DFT results

r²SCAN predicts that orthorhombic LaBiSb (lanthanum bismuth antimonide) in Cmcm has a total magnetic moment of 0.00 μB per formula unit.

GGA-PBE gives cubic RuPb2TaO6 (ruthenium lead tantalum oxide) in Fm-3m (remark: another spin order may be lower) a net moment per formula unit of 1.00 μB.

r²SCAN predicts that orthorhombic LiMgCd3InO6 in Fdd2 has a net moment per formula unit of 0.00 μB.

HSE06 gives calcite LuBO3 in R-3c a magnetic moment per formula unit of 0.00 μB.

r²SCAN gives monoclinic Mg4Sc3Si8O24 in P2 a total magnetic moment of 0.06 μB/formula unit.

PBEsol+SOC predicts that Co4Si in I4/m has a net magnetic moment per f.u. of 4.58 μ_B.

r²SCAN predicts that rhombohedral Na2ICl in R-3m has a magnetic moment of 0.00 μB/formula unit.

r²SCAN predicts that tetragonal CuAuCdO (copper gold cadmium oxide) in P4/nmm has a total spin moment of 0.00 μB per formula unit.

HSE06 gives antifluorite K2ReCl6 in Fm-3m (remark: not the ground state) a total spin moment per formula unit of 3.00 μB.

PBE+U gives EuAuCd in Pnma (remark: other calculations of this phase find no net moment) a total magnetic moment of 7.21 μB/formula unit.

r²SCAN predicts that RaCuH2 in I4/mcm has a total magnetic moment of 0.00 μB/formula unit.

r²SCAN predicts that Hf6FeAl2 in P-62m has a magnetic moment of 0.00 μB per formula unit.

GGA-PBE gives monoclinic Er3O3ICl2 in C2/m (remark: 4f moments left out) a magnetic moment per formula unit of 0.00 μB.

r2SCAN+U gives CdGaCrO4 in Imma a magnetic moment per formula unit of 0.00 μB.

r²SCAN predicts that hexagonal Zn2Co3O8 (zinc cobalt oxide) in P63mc (remark: the magnetic order is undecided) has a magnetic moment of 3.00 μB/formula unit.

r²SCAN predicts that AgZnSiO2(BO3) in I-4 has a net magnetic moment of 0.00 μB per formula unit.